Simulation summary

compound	symmetry	functional	result
Fe2Co	I4/mmm	r2SCAN	energy above hull 0.0 meV/atom; cohesive energy 4.85 eV/atom; states at Fermi level 0.31 per eV per atom; unenhanced Sommerfeld coefficient 2.16 mJ/(mol K²); density 8.20 g/cm³
Ca2HfNbAs4	P2/m	r2SCAN	energy above hull 57 meV/atom; cohesive energy 4.70 eV/atom; states at Fermi level 0.38 per eV per atom; unenhanced Sommerfeld coefficient 7.12 mJ/(mol K²); density 6.16 g/cm³; formation energy with spin-orbit coupling -1.142 eV/atom
CaY2Cu3	P4/mmm	r2SCAN	energy above hull 51 meV/atom; cohesive energy 3.82 eV/atom; states at Fermi level 0.61 per eV per atom; unenhanced Sommerfeld coefficient 8.64 mJ/(mol K²); density 5.32 g/cm³
Ca2Pt7Ga12	P-6	r2SCAN	energy above hull 18 meV/atom; cohesive energy 4.46 eV/atom; states at Fermi level 0.25 per eV per atom; unenhanced Sommerfeld coefficient 12.2 mJ/(mol K²); density 10.57 g/cm³; formation energy with spin-orbit coupling -0.726 eV/atom
HfCuGa	P63mc	r2SCAN	energy above hull 0.0 meV/atom; cohesive energy 4.83 eV/atom; states at Fermi level 0.19 per eV per atom; unenhanced Sommerfeld coefficient 1.38 mJ/(mol K²); density 10.72 g/cm³; formation energy with spin-orbit coupling -0.466 eV/atom
Ca2MgPt3Al4	P-4m2	r2SCAN	energy above hull 82 meV/atom; cohesive energy 4.61 eV/atom; states at Fermi level 0.48 per eV per atom; unenhanced Sommerfeld coefficient 11.3 mJ/(mol K²); density 6.87 g/cm³; formation energy with spin-orbit coupling -0.865 eV/atom
Ta5Al2Sn	Fmmm	r2SCAN	energy above hull 31 meV/atom; cohesive energy 6.49 eV/atom; states at Fermi level 0.65 per eV per atom; unenhanced Sommerfeld coefficient 12.24 mJ/(mol K²); density 12.72 g/cm³; formation energy with spin-orbit coupling -0.223 eV/atom
Ba5Ag2Zn	I4/mcm	r2SCAN	energy above hull 28 meV/atom; cohesive energy 2.34 eV/atom; states at Fermi level 0.71 per eV per atom; unenhanced Sommerfeld coefficient 13.36 mJ/(mol K²); density 4.83 g/cm³
Sr2Cu5Si3	Ibam	r2SCAN	energy above hull 74 meV/atom; cohesive energy 3.96 eV/atom; states at Fermi level 0.36 per eV per atom; unenhanced Sommerfeld coefficient 8.6 mJ/(mol K²); density 5.55 g/cm³
Sc2Mg2Pd3	R-3m	r2SCAN	energy above hull 18 meV/atom; cohesive energy 4.13 eV/atom; states at Fermi level 0.57 per eV per atom; unenhanced Sommerfeld coefficient 9.38 mJ/(mol K²); density 5.80 g/cm³
TiNbVIr	F-43m	r2SCAN	energy above hull 86 meV/atom; cohesive energy 6.23 eV/atom; states at Fermi level 0.61 per eV per atom; unenhanced Sommerfeld coefficient 5.76 mJ/(mol K²); density 10.68 g/cm³; formation energy with spin-orbit coupling -0.515 eV/atom
Hf3Mo2Ag	P4/mmm	r2SCAN	energy above hull 87 meV/atom; cohesive energy 5.58 eV/atom; states at Fermi level 0.82 per eV per atom; unenhanced Sommerfeld coefficient 11.58 mJ/(mol K²); density 12.35 g/cm³; formation energy with spin-orbit coupling -0.050 eV/atom